Within r2SCAN+U, Co3Cr4(PO4)6 (P-1) is found to have a u_rms(P) along a at 298 K of 0.056 Å, a b-axis RMS displacement of P at 298 K of 0.059 Å, an rms thermal displacement of P atoms parallel to c at 298 K of 0.058 Å, a u_rms(O) along a at 298 K of 0.080 Å, a b-axis RMS displacement of O at 298 K of 0.083 Å and an rms thermal displacement of O atoms parallel to c at 298 K of 0.080 Å.
Within r2SCAN+U, Co3F4O2 (P21/c) is found to have a u_rms(F) along a at 298 K of 0.095 Å, a b-axis RMS displacement of F at 298 K of 0.098 Å and an rms thermal displacement of F atoms parallel to c at 298 K of 0.086 Å.
CH5ClNO3PZn (P21/c) was studied in r2SCAN+rVV10, where its u_rms(Cl) along a at 298 K equals 0.167 Å, its b-axis RMS displacement of Cl at 298 K equals 0.142 Å and its rms thermal displacement of Cl atoms parallel to c at 298 K equals 0.131 Å.
Within r2SCAN+U, Ca2CoO6W (P21/c) is found to have a u_rms(Ca) along a at 298 K of 0.084 Å, a b-axis RMS displacement of Ca at 298 K of 0.080 Å, an rms thermal displacement of Ca atoms parallel to c at 298 K of 0.087 Å, a u_rms(Co) along a at 298 K of 0.069 Å, a b-axis RMS displacement of Co at 298 K of 0.069 Å and an rms thermal displacement of Co atoms parallel to c at 298 K of 0.066 Å.
Ag3Er3Ga8 (Immm) was studied in r2SCAN, where its u_rms(Er) along a at 298 K equals 0.084 Å, its b-axis RMS displacement of Er at 298 K equals 0.095 Å, its rms thermal displacement of Er atoms parallel to c at 298 K equals 0.080 Å, its u_rms(Ag) along a at 298 K equals 0.107 Å, its b-axis RMS displacement of Ag at 298 K equals 0.104 Å and its rms thermal displacement of Ag atoms parallel to c at 298 K equals 0.098 Å.
MnO8Ta2Zn2 (C2/c) was studied in r2SCAN+U, where its u_rms(Zn) along a at 298 K equals 0.107 Å, its b-axis RMS displacement of Zn at 298 K equals 0.073 Å, its rms thermal displacement of Zn atoms parallel to c at 298 K equals 0.079 Å, its u_rms(Mn) along a at 298 K equals 0.082 Å, its b-axis RMS displacement of Mn at 298 K equals 0.083 Å and its rms thermal displacement of Mn atoms parallel to c at 298 K equals 0.078 Å.
As4Cd2GeSi (I-4) was studied in r2SCAN+rVV10, where its rms thermal displacement of As atoms parallel to c at 298 K equals 0.105 Å and its √⟨u_⊥c²⟩ of As at 298 K equals 0.097 Å.
La3O6Sc (Cmc21) was studied in r2SCAN, where its u_rms(O) along a at 298 K equals 0.097 Å, its b-axis RMS displacement of O at 298 K equals 0.092 Å and its rms thermal displacement of O atoms parallel to c at 298 K equals 0.088 Å.
Within r2SCAN+U, CsFeMo2O8 (P-3) is found to have an rms thermal displacement of O atoms parallel to c at 298 K of 0.166 Å and a √⟨u_⊥c²⟩ of O at 298 K of 0.138 Å.
ErPt2Si2 (P4/nmm) was studied in r2SCAN, where its rms thermal displacement of Er atoms parallel to c at 298 K equals 0.086 Å, its √⟨u_⊥c²⟩ of Er at 298 K equals 0.079 Å, its rms thermal displacement of Pt atoms parallel to c at 298 K equals 0.082 Å, its √⟨u_⊥c²⟩ of Pt at 298 K equals 0.078 Å, its rms thermal displacement of Si atoms parallel to c at 298 K equals 0.076 Å and its √⟨u_⊥c²⟩ of Si at 298 K equals 0.080 Å.
Within r2SCAN+rVV10, Hg3AsS4Cl (P63mc) is found to have an rms thermal displacement of Hg atoms parallel to c at 298 K of 0.201 Å, a √⟨u_⊥c²⟩ of Hg at 298 K of 0.142 Å, an rms thermal displacement of As atoms parallel to c at 298 K of 0.128 Å, a √⟨u_⊥c²⟩ of As at 298 K of 0.115 Å, an rms thermal displacement of S atoms parallel to c at 298 K of 0.143 Å and a √⟨u_⊥c²⟩ of S at 298 K of 0.118 Å.
Within r2SCAN+rVV10, Ba3CaSe4 (Cmmm) is found to have a u_rms(Se) along a at 298 K of 0.105 Å, a b-axis RMS displacement of Se at 298 K of 0.108 Å and an rms thermal displacement of Se atoms parallel to c at 298 K of 0.105 Å.